Simulation summary

Task: estimate the r2SCAN+U result for cobalt metavanadate (CoV₂O₆) (C2/c, monoclinic).
Answer: hole effective mass mh* at 10° from [100] 6.4 m_0, effective hole mass parallel to b 11 m_0 and hole mass 10° off the ab-plane normal 13 m_0

Task: estimate the r2SCAN meta-GGA result for Rb₂Hf(PO₄)₂ (P-3, trigonal).
Answer: valence-band hole effective mass within the ab plane 13 m_0 and effective mass of holes in the c direction 32 m_0

Q: What does r2SCAN+rVV10 give for C₇H₈CuIN₂O₂ (P-1, triclinic)?
A: The m*h,a is 4.0 m_0 and the effective mass of holes at 5° to the b-axis is 14 m_0.

Q: What does r2SCAN+rVV10 give for NH₄Sn(SO₄)F (P2₁/c, monoclinic)?
A: The m*h (2° off [101]) is 3.4 m_0, the hole effective mass mh* at 29° from the (100) normal is 9.7 m_0 and the effective hole mass parallel to b is 31 m_0.

Q: What does r2SCAN meta-GGA give for Rb₃Ag(PO₄)₂ (P-1, triclinic)?
A: The hole mass 5° off the ab-plane normal is 3.4 m_0, the hole effective mass mh* at 8° from [100] is 10 m_0 and the effective mass of holes at 9° to the ac-plane normal is 27 m_0.

Q: What does r2SCAN+rVV10 give for C₂₀H₁₄O₂S₂ (C2/c, monoclinic)?
A: The effective hole mass parallel to b is 12 m_0, the m*h (23° off [101]) is 13 m_0 and the m*h (19° off [10−1]) is 19 m_0.

Task: estimate the r2SCAN+rVV10 result for LaAgPoS (R-3m, rhombohedral).
Answer: valence-band hole effective mass within the ab plane 0.61 m_0 and effective mass of holes in the c direction 2.9 m_0

Q: What does r2SCAN meta-GGA give for barium lanthanum indate (BaLaInO₄) (Pca2₁, orthorhombic)?
A: The effective hole mass parallel to b is 0.80 m_0 and the effective mass of holes in the c direction is 1.0 m_0.

Q: What does r2SCAN+U give for bismuth chromite (BiCrO₃) (R-3c, rhombohedral)?
A: The valence-band hole effective mass within the ab plane is 1.4 m_0 and the effective mass of holes in the c direction is 1.7 m_0.

Q: What does r2SCAN meta-GGA give for CdH₂P₂O₇ (C2/c, monoclinic)?
A: The effective hole mass parallel to b is 7.6 m_0, the hole effective mass mh* at 12° from [100] is 9.5 m_0 and the hole mass 12° off the ab-plane normal is 19 m_0.

Task: estimate the r2SCAN meta-GGA result for CoPa2S6 (P21/c).
Answer: hole effective mass mh* at 11° from [100] 1.6 m_0, hole mass 11° off the ab-plane normal 2.5 m_0 and effective hole mass parallel to b 2.7 m_0

Task: estimate the r2SCAN meta-GGA result for Sr3ZnRu2O9 (P-3m1).
Answer: valence-band hole effective mass within the ab plane 2.9 m_0 and effective mass of holes in the c direction 5.1 m_0

Q: What does r2SCAN+rVV10 give for C18H16CoN14O2 (P-1)?
A: The effective mass of holes at 7° to the ac-plane normal is 15 m_0.

Task: estimate the r2SCAN meta-GGA result for CaPuV₂O₈ (I-4m2, tetragonal).
Answer: valence-band hole effective mass within the ab plane 11 m_0 and effective mass of holes in the c direction 17 m_0

Task: estimate the r2SCAN meta-GGA result for strontium metavanadate (SrV₂O₆) (Pnma, orthorhombic).
Answer: effective hole mass parallel to b 8.2 m_0, effective mass of holes in the c direction 9.1 m_0 and m*h,a 10 m_0

Task: estimate the r2SCAN+rVV10 result for HoYAg₂Te₄ (Cmm2, orthorhombic).
Answer: effective mass of holes in the c direction 0.36 m_0, m*h,a 0.49 m_0 and effective hole mass parallel to b 0.50 m_0

Q: What does r2SCAN+rVV10 give for AgSeCl5 (C2/c)?
A: The hole mass 2° off the ab-plane normal is 0.63 m_0 and the hole effective mass mh* at 2° from [100] is 1.7 m_0.

Q: What does r2SCAN+rVV10 give for Sr₂P₃ (P2₁/c, monoclinic)?
A: The effective mass of holes in the c direction is 1.7 m_0, the mh* normal to the bc plane is 4.6 m_0 and the effective hole mass parallel to b is 6.0 m_0.

Q: What does r2SCAN+rVV10 give for TlPbO₂Br (P2₁/m, monoclinic)?
A: The m*h (10° off [101]) is 1.2 m_0, the effective hole mass parallel to b is 2.3 m_0 and the hole effective mass mh* at 24° from the (100) normal is 11 m_0.

Q: What does r2SCAN+rVV10 give for W₂MoTe₄Se₂ (P-6m2, hexagonal)?
A: The valence-band hole effective mass within the ab plane is 0.52 m_0 and the effective mass of holes in the c direction is 15 m_0.

Q: What does r2SCAN+U+rVV10 give for AlCrCl6 (C2)?
A: The effective hole mass parallel to b is 3.1 m_0, the hole mass 16° off the ab-plane normal is 3.3 m_0 and the hole effective mass mh* at 16° from [100] is 8.8 m_0.

Q: What does r2SCAN+U give for BaFe₄InO₇ (P2₁, monoclinic)?
A: The effective hole mass parallel to b is 12 m_0 and the hole mass 19° off the ab-plane normal is 42 m_0.

Task: estimate the r2SCAN+rVV10 result for C2H14N6O6P2Zn (Fdd2).
Answer: effective mass of holes in the c direction 5.8 m_0, effective hole mass parallel to b 6.2 m_0 and m*h,a 8.4 m_0

Task: estimate the r2SCAN+rVV10 result for C8H14MgN4O8 (P21/c).
Answer: hole effective mass mh* at 3° from the (100) normal 18 m_0 and effective hole mass parallel to b 23 m_0